First-principles data

Y2PdPt4Ga3 (#115) by r2SCAN → Bader partial charge averaged over Y sites 1.86 e, Bader partial charge averaged over Pd sites -0.39 e, Bader partial charge averaged over Pt sites -1.18 e, Bader partial charge averaged over Ga sites 0.46 e
In3GaSe4 (R3m) by r2SCAN+D3(BJ) → mean atomic volume 28.3 Å3/atom
ZrV3B4 (#25) by r2SCAN → product of resistivity and electron mean free path along the least favourable axis 32.4 ×10⁻¹⁶ Ω m²
GaPSeS3 (#1) by r2SCAN → ratio of bulk to shear moduli (K/G) 1.43, longitudinal sound velocity 3.91 km s⁻¹, transverse acoustic velocity 2.35 km s⁻¹, average elastic wave velocity vm 2.60 km s⁻¹, Debye temperature 269 K, minimum lattice thermal conductivity κ_min 0.58 W m-1 K-1
Nb2Se3 (P21/m) by r2SCAN → unscreened plasma frequency 1.67 eV, root-mean-square Fermi velocity 2.44 ×10⁵ m/s, ρλ 48.8 ×10⁻¹⁶ Ω m², lowest free-carrier plasma energy 1.19 eV, ωp,max 2.23 eV, ρλ along the most favorable axis 31.2 ×10⁻¹⁶ Ω m²
hexagonal MnAs(10-10)/tetragonal MgF2(100) by r2SCAN+rVV10 (remark: this method failed a lab check: work of separation) → interfacial work of separation 0.17 J m-2
La2Ni3CuSi4 (P-4m2) by r2SCAN → shear modulus G 70.6 GPa, Young's modulus 179 GPa, negative ratio of transverse to axial strain 0.27, ρ 6.42 g cm⁻³, bulk modulus 127 GPa, universal anisotropy factor AU 0.48
NdCu3Fe4O12 (Im-3) by r2SCAN+U → ηQ(Fe) 0.00, Vzz(O) -8.46 ×10²¹ V/m², ηQ(O) 0.98, O quadrupolar coupling magnitude 5.24 MHz, highest pure quadrupole resonance frequency of oxygen 1.39 MHz
brannerite-type zinc metavanadate (#12), vanadium vacancy (Vac_V) by HSE06 (remark: further charges may be stable) → (+/0) defect level above the top of the valence band 1.34 eV, donor ionization energy (+/0) 2.47 eV, acceptor ionization energy (0/-) 1.62 eV, (0/-) defect level below the bottom of the conduction band 2.20 eV, (-/5-) defect level above the top of the valence band 2.60 eV, (-/5-) defect level below the bottom of the conduction band 1.22 eV
SrAu3 (#166) by PBEsol (remark: without LO-TO splitting) → highest Γ-point phonon frequency 142 cm-1
BaIr2Cu (#160), -2.4% (0001) biaxial strain by HSE12s+SOC → N(E) within ~0.2 eV of EF 0.742 states/eV per atom, ⟨vF⟩ 3.331 10⁵ m/s, strain-induced change in total energy 27.94 meV per atom, half-trace of the in-plane stress tensor (compression negative) -8.503 GPa
Ca2SbBr (#166) by r2SCAN (remark: doubtful) → electron effective mass 0.34 m0